Simulation summary

orthorhombic CsCdP3O9 (Pnma), fluorine replacing oxygen, 4c site at fractional coordinates (0.36, 0.25, 0.57), growth optimized for forming this defect by r²SCAN with HSE06 band edges => formation energy E_f of the defect with charge +1 for a Fermi level at the top of the valence band -2.53 eV, formation energy E_f of the defect with charge -1 for a Fermi level at the top of the valence band 5.81 eV
monoclinic lanthanum tin germanide (La4Sn5Ge2) (P2/m) by r2SCAN meta-GGA => zz component of the Ge electric-field-gradient tensor in its principal axis system -10.3 ×10²¹ V/m², electric field gradient asymmetry η at the germanium nucleus 0.28, magnitude of e²qQ/h at the Ge site 48.9 MHz, highest Ge NQR frequency 8.10 MHz
monoclinic rubidium scandium chromium oxide (RbScCr2O8) (C2/m) by r2SCAN meta-GGA => oxygen 2p occupation number per atom 4.7, occupied O 2p band center relative to the valence band maximum -1.99 eV
hexagonal intermetallic CaSc2Zn6 (P6/mmm) by r2SCAN meta-GGA => zz component of the Ca electric-field-gradient tensor in its principal axis system 0.03 ×10²¹ V/m², zz component of the Sc electric-field-gradient tensor in its principal axis system -1.46 ×10²¹ V/m², electric field gradient asymmetry η at the scandium nucleus 0.00, magnitude of e²qQ/h at the Sc site 7.76 MHz, highest Sc NQR frequency 1.66 MHz, zz component of the Zn electric-field-gradient tensor in its principal axis system 7.89 ×10²¹ V/m²
orthorhombic intermetallic Sr2IrCuAl4 (Amm2) by r2SCAN meta-GGA => Sr 4d PDOS at EF (states/eV/Sr atom) 0.49, Ir 5d PDOS at EF (states/eV/Ir atom) 0.40, Cu 3d PDOS at EF (states/eV/Cu atom) 0.066, Al 3p PDOS at EF (states/eV/Al atom) 0.42
trigonal yttrium indium vanadium chloride (YInVCl6) (P-31c) by r²SCAN+U+rVV10 => electron density-of-states effective mass 4.5 mₑ, effective density of states at the conduction band edge at 300 K 2.4e+20 cm⁻³, CB1–CB2 separation within the CBM spin channel 0.03 eV, mh 15 mₑ, hole DOS mass mdh 12 mₑ, 300 K effective density of valence-band states NV 1.1e+21 cm⁻³
CsNaHg2I6 (R-3) by r²SCAN+rVV10 => zz component of the Cs electric-field-gradient tensor in its principal axis system -6.45 ×10²¹ V/m², electric field gradient asymmetry η at the cesium nucleus 0.00, magnitude of e²qQ/h at the Cs site 0.535 MHz, highest Cs NQR frequency 0.115 MHz, zz component of the Na electric-field-gradient tensor in its principal axis system 0.023 ×10²¹ V/m², electric field gradient asymmetry η at the sodium nucleus 0.00
La12Rh2Ir5 (C2/m) by r2SCAN meta-GGA => iridium 5d occupation number per atom 8.0, DOS-weighted average of E − EF over occupied Ir 5d states -2.62 eV
orthorhombic rubidium silver mercury fluoride (RbAg2Hg2F7) (Immm) by r2SCAN meta-GGA => r2SCAN gap without SOC 0.11 eV
hexagonal intermetallic LaPt4Zn (P-6m2) by r2SCAN meta-GGA => bare conduction-electron plasma energy Ep 3.86 eV, smallest eigenvalue of the unscreened plasma frequency tensor 3.47 eV, −ε′/ε″ (633 nm) 0.10, solar energy absorption of an opaque layer 41 %, luminous transmittance T_lum for a 10 nm thin film 23 %, spectral width of the hyperbolic regime 0.00 eV
cubic intermetallic CoLi7 (Fm-3m) by HSE06 hybrid DFT (remark: not the ground state; doubtful) => formation enthalpy 0.1 eV per atom
orthorhombic niobium manganese phosphide (NbMnP) (Pnma), double counting: fixed, bands: r2scan, kelvin: 600 by r²SCAN+DMFT at 600 K with a fixed double counting => smaller of the magnetic-ion shares of the valence and conduction band edge states in DMFT, taken as 0 when no gap exists or a wide band sets it 0.00 %
BaAgInTe2 (R3m) by r2SCAN meta-GGA => formation enthalpy -0.9 eV per atom
monoclinic bismuth chloride (BiCl) (C2/m) by r²SCAN+SOC => spin splitting ΔEVB 0.00 meV, coefficient α of the SOC-induced valence-band spin splitting 0.00 eV Å, spin splitting of the conduction band 0.00 meV, conduction band spin splitting parameter αc 0.00 eV Å
Ra3In2O6 (I4/mmm) by r2SCAN meta-GGA => E_hull 0.0 meV/atom, cohesive energy 4.69 eV per atom, mass density 8.24 g/cm³, energy of formation including the spin-orbit interaction -2.303 eV per atom
Au6Ga2Al (P-62m) by r2SCAN meta-GGA => zz component of the Ga electric-field-gradient tensor in its principal axis system 5.82 ×10²¹ V/m², electric field gradient asymmetry η at the gallium nucleus 0.00, magnitude of e²qQ/h at the Ga site 24.1 MHz, highest Ga NQR frequency 12.0 MHz, zz component of the Al electric-field-gradient tensor in its principal axis system -0.92 ×10²¹ V/m², electric field gradient asymmetry η at the aluminum nucleus 0.00